{"compound": "orthorhombic Fe-Ni compound FeNi₄", "space_group": "Immm", "system": "under biaxial strain of -1.5% in the (100) plane", "method": "EAM (force field)", "lowest q = 0 optical phonon frequency ν_opt (minus sign if imaginary) [cm⁻¹]": 127.3}
{"compound": "C40 CrSi₂", "method": "HSE06", "lowest q = 0 optical phonon frequency ν_opt (minus sign if imaginary) [cm⁻¹]": 220.4}
{"compound": "tetragonal copper arsenide Cu₄As", "space_group": "I4/m", "system": "+1.2% uniaxial strain parallel to [110]", "method": "r2SCAN", "lowest q = 0 optical phonon frequency ν_opt (minus sign if imaginary) [cm⁻¹]": 111.4}
{"compound": "hexagonal KScPo₂", "space_group": "P6₃/mmc", "method": "PET-MAD-S 1.6 (machine-learned potential)", "lowest q = 0 optical phonon frequency ν_opt (minus sign if imaginary) [cm⁻¹]": 25.49}
{"compound": "orthorhombic V-Pt compound VPt₅", "space_group": "Cmmm", "method": "r2SCAN", "lowest q = 0 optical phonon frequency ν_opt (minus sign if imaginary) [cm⁻¹]": 92.16}
{"compound": "trigonal InSiS₃", "space_group": "P3̄1m", "system": "under biaxial strain of +0.5% in the (0001) plane", "method": "HSE06+D3", "lowest q = 0 optical phonon frequency ν_opt (minus sign if imaginary) [cm⁻¹]": 54.51}
{"compound": "trigonal AlAsGeSe", "space_group": "P3m1", "method": "HSE06+D3", "lowest q = 0 optical phonon frequency ν_opt (minus sign if imaginary) [cm⁻¹]": 60.82}
{"compound": "tetragonal Cs-Rb-Ca-Bi compound CsRbCa₂Bi₂", "space_group": "P4mm", "method": "PBEsol", "lowest q = 0 optical phonon frequency ν_opt (minus sign if imaginary) [cm⁻¹]": 42.87}
{"compound": "orthorhombic Ca-Pd-Ni-Zn compound Ca₂PdNiZn", "space_group": "Imm2", "system": "under biaxial strain of +3% in the (001) plane", "method": "PET-OMat-S (machine-learned potential)", "lowest q = 0 optical phonon frequency ν_opt (minus sign if imaginary) [cm⁻¹]": 93.91}
{"compound": "hexagonal strontium palladium telluride SrPdTe", "space_group": "P6̄m2", "method": "PET-MAD-S 1.6 (machine-learned potential)", "lowest q = 0 optical phonon frequency ν_opt (minus sign if imaginary) [cm⁻¹]": 76.46}
{"compound": "Na4RaP2", "space_group": "R-3m", "system": "-3% uniaxial strain along [1-100], other dimensions held", "method": "r2SCAN", "lowest q = 0 optical phonon frequency ν_opt (minus sign if imaginary) [cm⁻¹]": 56.60}
{"compound": "orthorhombic Al₄P₃As", "space_group": "Amm2", "method": "r2SCAN", "lowest q = 0 optical phonon frequency ν_opt (minus sign if imaginary) [cm⁻¹]": 93.16, "mean κ_lat (T = 300 K) [W/(m K)]": 59.23, "direction-averaged lattice contribution to the thermal conductivity at 300 K with every element isotopically pure [W/(m K)]": 59.23}
{"compound": "rhombohedral CsSbCl₆", "space_group": "R3̄", "system": "(0001) in-plane biaxial strain of +2.4%, no out-of-plane cell relaxation", "method": "PBEsol", "lowest q = 0 optical phonon frequency ν_opt (minus sign if imaginary) [cm⁻¹]": 26.31, "orientationally averaged electronic relative permittivity ε_r,∞": 2.988, "n_∞ (orientational average)": 1.729, "birefringence (n_e − n_o)": 0.048}
{"compound": "Li2AlCoO4", "space_group": "P2/m", "method": "N12", "lowest q = 0 optical phonon frequency ν_opt (minus sign if imaginary) [cm⁻¹]": 244.9}
{"compound": "tetragonal Sc-Zn-In compound Sc₂ZnIn", "space_group": "P4/mmm", "system": "shear strain of +4.5% between the [100] and [001] directions", "method": "HSE06", "lowest q = 0 optical phonon frequency ν_opt (minus sign if imaginary) [cm⁻¹]": 107.3}
{"compound": "Ba2SiS4", "space_group": "P21/m", "system": "on the lattice of Sr2SiS4", "method": "r2SCAN", "lowest q = 0 optical phonon frequency ν_opt (minus sign if imaginary) [cm⁻¹]": 64.95}